Simulation summary

| crystal | symmetry | system | lab value | functional | result |
|---|---|---|---|---|---|
| o-lithium tetrahydroborate | - | - | formation enthalpy = -184 kJ/mol (298 K) | PBE0 | ΔE_f -0.36 eV/atom |
| La2InRhO6 | #14 | - | - | r2SCAN meta-GGA | band gap pressure coefficient 20.7 meV/GPa; computed band gap volume deformation potential -3.61 eV; computed slope of the minimum direct gap vs. ln(V/V_0) -3.61 eV; K 175 GPa |
| SrCa2Zn | #63 | - | - | r2SCAN meta-GGA | V/N 37.4 Å3/atom |
| AgSnGe2Se4 | Fmm2 | - | - | r2SCAN meta-GGA | 4d-projected local density of states at the Fermi level per eV per silver atom 0.21; 5s-projected local density of states at the Fermi level per eV per tin atom 0.33; 5p-projected local density of states at the Fermi level per eV per tin atom 0.14; 4s-projected local density of states at the Fermi level per eV per germanium atom 0.060; 4p-projected local density of states at the Fermi level per eV per germanium atom 0.084; 4p-projected local density of states at the Fermi level per eV per selenium atom 0.36 |
| Nb6RhZn | #139 | - | - | r2SCAN meta-GGA | Re ε_r at 633 nm wavelength -5.0; imaginary permittivity ε″ at 633 nm 31 |
| MnFe4Co5 | #83 | - | - | r2SCAN meta-GGA | D_calc 8.29 g/cm³; E_hull (compound itself excluded from the hull) -1 meV per atom; cohesive energy of the solid 4.77 eV/atom; density of states at the Fermi level 0.18 per eV per atom |
| Ti2FePtSb2 | I-42d | O on Sb's site | - | r2SCAN with HSE06 band edges | ZPL (h⁺ capture at q = -1) 0.85 eV; relaxation energy for hole capture in charge state -1 0.11 eV; mean phonon energy E_ph for capture of a hole by the -1 charge state 27 meV; emission maximum assuming radiative hole capture by a center of charge -1 0.74 eV |
| ordered LiMg0.25Zn0.75As | #215 | - | - | SCAN | ΔE_f -0.63 eV/atom |
| ordered GeSe0.75S0.25 | #2 | - | - | r2SCAN+rVV10 | V/N 23.0 Å3/atom |
| spinel zirconium(IV) nitride | - | - | - | r2SCAN meta-GGA | EFG V_zz (N) -0.12 ×10²¹ V/m²; quadrupole asymmetry parameter for nitrogen 0.00; magnitude of the N quadrupole coupling constant 0.059 MHz; highest ν_NQR(N) 0.045 MHz |
| Sr3Pt7Zn2 | #166 | - | - | r2SCAN meta-GGA | small-sphere absorption in water over the 400–700 nm range 18 μm²/μm³; small-sphere absorption in water over the 700–1350 nm range 4.7 μm²/μm³ |
| Sr2MgPt4Sn3 | #115 | - | - | r2SCAN meta-GGA | resistivity × MFP, worst axis 23.7 ×10⁻¹⁶ Ω m² |
| GeSe | R-3m | +3.6% shear strain between [1-100] and [11-20] | - | vdW-DF3-opt2 | lowest optical-branch frequency at the BZ center (negative for an imaginary mode) 58.36 cm^-1 |
| orthorhombic AIS | - | - | - | r2SCAN meta-GGA | EFG V_zz (Ag) 1.66 ×10²¹ V/m²; quadrupole asymmetry parameter for silver 0.49; EFG V_zz (In) -0.96 ×10²¹ V/m²; quadrupole asymmetry parameter for indium 0.80; magnitude of the In quadrupole coupling constant 17.9 MHz; highest ν_NQR(In) 2.83 MHz |
| C6H6CdN4O4 | #2 | - | - | r2SCAN+rVV10 | electron effective mass m_e* at 5° from c 2.9 m_e; electron effective mass at 10° from [110] 14 m_e; electron effective mass at 10° from [1−10] 28 m_e |
| YRh2Ga3 | #191 | - | - | r2SCAN meta-GGA | resistivity × MFP, worst axis 18.8 ×10⁻¹⁶ Ω m² |